BiAlPt2Zr2 in I-42d, No. 122, absolute temperature 300 K by DFT (r2SCAN) -> frequency below which heat is carried (50%) 44 cm-1, frequency below which heat is carried (90%) 82 cm-1
fcc Cu (111)/monoclinic YTaO4 (010) interface by r2SCAN+rVV10 -> shortest distance across 2.12 Å, interface dipole 0.933 eV
VP2O7 in P21, No. 4 by Meep, on r2SCAN+U with the gap of HSE06 -> wire-grid extinction ratio at 248 nm 9.7 dB, wire-grid transmittance at 248 nm 62 %
AlCa4N in Cmcm, No. 63 by r2SCAN+rVV10 (remark: elastically unstable) -> density 2.15 g/cm³